DFT results

Within r2SCAN, Ca<sub>2</sub>YAg<sub>2</sub>Al<sub>7</sub> in R-3m is found to have a mean Bader basin volume (Ca) of 14.2 Å³, a mean Bader basin volume (Y) of 17.6 Å³, a mean Bader basin volume (Ag) of 25.1 Å³ and a mean Bader basin volume (Al) of 20.3 Å³.
Fr<sub>2</sub>LiSbAt<sub>6</sub> in Fm-3m was studied in r2SCAN+rVV10, where its mean Bader basin volume (Fr) equals 47.6 Å³, its mean Bader basin volume (Li) equals 4.2 Å³, its mean Bader basin volume (Sb) equals 24.3 Å³ and its mean Bader basin volume (At) equals 55.3 Å³.
Within r2SCAN, Ba<sub>2</sub>Mg<sub>12</sub>Al<sub>5</sub> in R-3m is found to have a mean Bader basin volume (Ba) of 30.4 Å³, a mean Bader basin volume (Mg) of 12.9 Å³ and a mean Bader basin volume (Al) of 47.9 Å³.
Sr<sub>2</sub>Cu(SeO<sub>3</sub>)<sub>2</sub>Cl<sub>2</sub> in P2<sub>1</sub>/c was studied in r2SCAN+U, where its mean Bader basin volume (Sr) equals 17.3 Å³, its mean Bader basin volume (Cu) equals 9.7 Å³, its mean Bader basin volume (Se) equals 15.1 Å³, its mean Bader basin volume (Cl) equals 27.5 Å³ and its mean Bader basin volume (O) equals 13.7 Å³.